Computed values

DFT-PBEsol gives AlMoN2 (space group P4/mmm, no. 123) a conventional cell volume (4 atoms) of 37.48 Å³. DFT-PBEsol predicts that Mo4C3Si (space group Pmm2, no. 25) has a volume of the unit cell (8 atoms) of 90.56 Å³ and a volume per atom of 11.32 Å³. DFT-r2SCAN predicts that Na5IrO6 (space group C2/m) has a unit-cell volume of 283.9 Å³ and a number of atoms in the cell of 24. DFT-PBE predicts that Ag3LiCl4 (space group C2/m, no. 12) has a cell volume V (Z = 2) of 335.8 Å³. r²SCAN+U predicts that CaCu2MnTc4O12 (space group Immm) has a unit cell volume of 428.8 Å³ and a number of atoms in the cell of 40. r²SCAN-L predicts that eta-Ni3Ti has a unit-cell volume (16 atoms) of 185.3 Å³. DFT-HSE06 predicts that ZnAg2Ba2O2Se2 (space group I4/mmm, no. 139) has a cell volume V (18 atoms) of 362.3 Å³. DFT-PBE predicts that Cu2Nb3S6 (space group Cm) has a unit cell volume of 390.9 Å³ and a number of formula units Z of 2. PET-OMat-S+D3(BJ) (machine-learned potential) predicts that ZrTeSe4 (space group C2/m) has a volume of the unit cell of 310.5 Å³ and a number of formula units Z of 2. SevenNet-0 (machine-learned potential) predicts that Cu4LiMn7 (space group Pmm2, no. 25) has a volume of the unit cell (Z = 1) of 136.7 Å³. r²SCAN+rVV10 predicts that NbO2F (space group Amm2) has a volume of the conventional unit cell (Z = 2) of 122.7 Å³. HSE03 gives MoWSi4 (space group P4/nmm, no. 129) a volume of the unit cell (12 atoms) of 159.9 Å³.